First-principles data

Within PBEsol, MnFe2Al3 (space group Cmmm) is found to have a maximum distance from Mn to its first-shell neighbors of 2.919 Å.